Simulation summary

Within DFT (LDA), a sheet of SnSeS (remark: doubtful: the cell and its end members may not have kept one structure) is found to have a ΔE_mix vs. isostructural 2D SnS₂ and 2D SnSe₂ of 5.627 meV/atom.